N on Se's site in Cu2CdGeTe2Se2 in C2 was studied in hybrid DFT (HSE06), where its acceptor ionization energy (0/1−) equals 0.04 eV and its E$_{CBM}$ - E(0/1−) equals 0.75 eV.